formula; symmetry; case; method; remark; result
MoRu₂Al; -; (110)-oriented film, about 8 Å thick, with Pt for the outermost Ru; MVS; -; work function 4.7 eV
U₃Ni₄Si₄; No. 71; (011) slab, top layer U, then Ni and Si; r2SCAN; -; work function 3.2 eV
ErTl₇; No. 123; (001) slab; RPBE; relaxed again to a volume 14% larger than its try's; adsorption energy of N by RPBE 0.40 eV
CdSb-type zinc monoarsenide; -; (111) slab; r²SCAN+rVV10; -; surface energy 0.7 J/m²
CaBi₆V₄O₂₀; No. 2; Bi-on-Ca antisite defect; r²SCAN with HSE06 band edges; further charges may be stable; "unpaired electrons (charge +1) 0.00; unpaired electrons (charge 0) 1"
ordered Hg₀.₅Zn₀.₅Se; No. 8; -; r²SCAN+rVV10; -; "highest phonon frequency 233 cm-1; highest longitudinal phonon frequency at gamma 233 cm-1; mean phonon frequency 128 cm-1; Debye temperature of the mean phonon frequency 245 K; widest phonon gap 0 cm-1; zero point energy 23.7 meV/atom"
ordered Mg₀.₅Zn₂.₅Zr₂; No. 123; -; r2SCAN; -; "interband ε2 (0.5 eV) 50; interband ε2 (0.75 eV) 41; interband ε2 (1 eV) 34; interband ε2 (1.25 eV) 30; interband ε2 (1.5 eV) 30; interband ε2 (2 eV) 24"
Li2Zn3Al; R-3m; -; vdW-DF2; -; volume 18 Å³ per atom
anhydrous calcium sulfate (CaSO₄); No. 63; -; DSH; -; calculated smallest direct gap 10.20 eV
Ho₂CF₂; No. 164; (0001) slab, top layer F, then Ho; r2SCAN; -; outer atoms move out from slab middle (F) 0.01 Å
bismuth zinc titanate (Bi₂ZnTiO₆); No. 8; -; r²SCAN+rVV10; -; calculated band gap 1.5 eV
chalcopyrite lithium aluminum ditelluride; -; -; G₀W₀@r²SCAN (with r²SCAN's spin-orbit coupling added); -; "calculated least direct gap by G0W0 with spin-orbit coupling 3.52 eV; calculated excess of the least direct gap over the band gap by G0W0 with spin-orbit coupling 0.00 eV"